{"formula": "amorphous Ti39Nb25Ge18La18 oxide", "xc": "r2SCAN+rVV10", "remark": "a learned potential made the glass", "ρ [g/cc]": 4.708, "modulus of elasticity [GPa]": 88.615, "⟨CN_cation⟩": 5.756, "mean nearest-neighbour bond distance [angstrom]": 2.067, "ΔE_form [eV per atom]": -3.004}
{"formula": "ScIrGa", "sg": "P-62m", "xc": "r²SCAN", "electric field gradient V_zz at Sc [×10²¹ V/m²]": 1.10, "η of the EFG at Sc": 0.84, "Sc quadrupolar coupling constant C_Q (absolute value) [MHz]": 5.84, "highest zero-field quadrupole resonance frequency of the Sc nuclei [MHz]": 1.16, "electric field gradient V_zz at Ga [×10²¹ V/m²]": -2.16, "η of the EFG at Ga": 0.03}
{"formula": "BiNiUO₆", "sg": "P-3", "xc": "r2SCAN+U", "net magnetization [μ_B/atom]": 0.0}
{"formula": "Li2CdGe", "sg": "Fm-3m", "xc": "r²SCAN", "ΔE_f [eV per atom]": -0.3}
{"formula": "MoP–SiGe(110) interface", "xc": "r²SCAN", "interfacial energy [J/m²]": 1.34}
{"formula": "WMo₂N₃", "sg": "P6₃/mcm", "xc": "r²SCAN", "mass density [g/cc]": 11.51, "formation energy with respect to competing phases [meV/atom]": 65, "E_coh [eV per atom]": 6.07, "density of states at the Fermi level [per eV per atom]": 0.33}
{"formula": "Rh3Bi2S2", "sg": "C2/m", "case": "neutral Bi vacancy, site 4i at 0.49 0 0.22, Bi-rich", "xc": "r²SCAN", "unrelaxed formation energy E_f [eV]": 1.87, "net magnetic moment change Δμ [μ_B]": 0.0}
{"formula": "ordered Ba₁.₅Sr₁.₅Ga₂", "sg": "Amm2", "xc": "r²SCAN", "net magnetization [μ_B/atom]": 0.0}
{"formula": "ScCuGe", "sg": "P6₃/mmc", "xc": "HSE", "computed bandgap energy [eV]": 0.0}
{"formula": "fct FePt", "case": "temperature: 300 K", "xc": "r²SCAN", "cubic force at classical thermal amplitudes (% of harmonic)": 16, "4ph percentage of the scattering rate of heat-carrying modes": 8, "Wigner coherence term as a percentage of total κ_L": 1}
{"formula": "Fe₄Co₃Pd", "sg": "I4/mmm", "xc": "BEEF-vdW", "net magnetization [μ_B/atom]": 2.0}
{"formula": "BaCa₂Bi₂", "sg": "P-3m1", "xc": "ωB97X", "computed bandgap energy [eV]": 5.3}
{"formula": "Sr4CaGe3", "sg": "I4/mcm", "xc": "r²SCAN", "absorptive part of the interband relative permittivity at 0.5 eV": 2.6, "absorptive part of the interband relative permittivity at 0.75 eV": 5.4, "absorptive part of the interband relative permittivity at 1 eV": 8.7, "absorptive part of the interband relative permittivity at 1.25 eV": 7.8, "absorptive part of the interband relative permittivity at 1.5 eV": 9.7, "absorptive part of the interband relative permittivity at 2 eV": 11}
{"formula": "CaPd2As", "sg": "Pnma", "case": "(100) surface", "xc": "r²SCAN", "surface formation energy [J/m²]": 0.9}
{"formula": "HfCr2", "sg": "Fd-3m", "xc": "r²SCAN", "V/N [Å³/atom]": 16}
{"formula": "Re₆Se₇I₄", "sg": "R3c", "case": "Te_I defect, crystallographic site 6a located at 0, 0, 0.14", "xc": "r2SCAN+rVV10 with HSE06 band edges", "remark": "further charges may be stable", "zero-phonon line energy E_ZPL for capture of an electron by the defect with charge 0 [eV]": 1.76, "Franck–Condon shift for electron capture at charge 0 [eV]": 0.08, "vertical emission energy for radiative electron capture by the 0 state [eV]": 1.68, "free-to-bound emission linewidth at room temperature (electron capture in charge state 0) [eV]": 0.15}
{"formula": "Pb₂B₂O₅", "sg": "P1", "case": "C_O defect, 1a site at x = 0.9, y = 0.43, z = 0.41, growth conditions giving the lowest defect formation energy", "xc": "r2SCAN with HSE06 band edges", "remark": "further charges may be stable", "E_form at the VBM (q = +4) [eV]": -3.80, "E_form at the VBM (q = +3) [eV]": -2.20, "E_form at the VBM (q = +1) [eV]": 2.00, "E_form at the VBM (q = 0) [eV]": 4.26, "E_form at the VBM (q = -1) [eV]": 6.81}
{"formula": "Ca₂AuO₂Cl", "sg": "R-3m", "case": "-1% (0001) biaxial strain", "xc": "MS0", "strain energy [meV/atom]": 1.763, "⟨σ_∥⟩ (tension positive) [GPa]": -1.312}
{"formula": "La₆Fe₉Al₄As", "sg": "I4/mcm", "xc": "r²SCAN", "mass density [g/cc]": 6.22, "formation energy with respect to competing phases [meV/atom]": 53, "E_coh [eV per atom]": 4.46, "density of states at the Fermi level [per eV per atom]": 0.80}
{"formula": "amorphous Ti0.8B0.2O1.9 on GaN", "xc": "dielectric-dependent PBE0", "remark": "a learned potential made the glass", "computed E_g (insulator) [eV]": 5.226}
{"formula": "CaRh₃O₆", "sg": "P2₁/m", "xc": "r²SCAN", "convex hull distance ΔE_hull [meV/atom]": 84, "E_coh [eV per atom]": 4.92, "mass density [g/cc]": 6.67}
{"formula": "CaNiGe₂", "sg": "Cmcm", "xc": "r²SCAN", "ΔE_f [eV per atom]": -0.6}
{"formula": "FeGaAl", "sg": "I4mm", "case": "pressure: 6 GPa", "xc": "HSE", "volume strain ε_V [%]": -3.336}
{"formula": "hexagonal GeSb4Te7", "sg": "P-3m1", "case": "+6.75% shear strain between [11-20] and [1-100]", "xc": "r2SCAN+rVV10", "remark": "doubtful: the gap is so narrow that the bands may be crossed or inverted", "computed direct gap E_g,dir [eV]": 0.015}
{"formula": "In₂ZrH₆", "sg": "P-3m1", "xc": "r2SCAN+rVV10", "lowest zone-centre optic mode frequency (negative when imaginary) [cm^-1]": -207.4}
{"formula": "YIn₂₄Al₇N₃₂", "sg": "P1", "case": "(1-10)-oriented surface", "xc": "r²SCAN", "surface formation energy [J/m²]": 1.6}
{"formula": "AgCu₂TaSe₄", "sg": "P-42m", "case": "temperature: 300 K", "xc": "r2SCAN+rVV10", "lattice component of thermal conductivity (κ_l) [W/m-K]": 4.1, "isotopically pure lattice thermal conductivity [W/m-K]": 4.1, "lattice thermal conductivity at a crystallite size of 100 nm [W/m-K]": 2.0, "lattice heat diffusivity [mm²/s]": 2.5, "isochoric heat capacity Cv [MJ/(m³ K)]": 1.63, "heat-capacity-weighted anharmonic phonon linewidth as a percentage of frequency": 1.9}
{"formula": "Hf₂ZrIrCu₂Al₃", "sg": "Amm2", "xc": "r²SCAN", "Zr quadrupolar coupling constant C_Q (absolute value) [MHz]": 22.2, "highest zero-field quadrupole resonance frequency of the Zr nuclei [MHz]": 6.67, "electric field gradient V_zz at Cu [×10²¹ V/m²]": -2.91, "η of the EFG at Cu": 0.28, "Cu quadrupolar coupling constant C_Q (absolute value) [MHz]": 15.5, "highest zero-field quadrupole resonance frequency of the Cu nuclei [MHz]": 7.83}
{"formula": "Mg2Cr3TiS8", "sg": "R-3m", "case": "at 600 K", "xc": "r²SCAN", "cubic force at classical thermal amplitudes (% of harmonic)": 25, "4ph percentage of the scattering rate of heat-carrying modes": 8, "Wigner coherence term as a percentage of total κ_L": 6}
{"formula": "LaRhGeN", "sg": "P4/nmm", "xc": "r²SCAN", "CIELAB lightness L*": 63, "redness (a*)": -1, "b*": -6, "C* (CIELAB color)": 6}
{"formula": "a-(SiO₂)₀.₇₂₆(B₂O₃)₀.₁₁₇(MgO)₀.₁₅₆", "xc": "r2SCAN with HSE06's shift", "remark": "a learned potential made the glass", "computed Tauc gap [eV]": 7.092, "refractive index at a wavelength of 633 nm": 1.486}
{"formula": "β′-AgZn", "sg": "Pm-3m", "xc": "AM05", "mean density of states in a window of roughly ±0.2 eV centred on E_F [states/eV per atom]": 0.242, "average Fermi velocity [10⁵ m/s]": 14.66}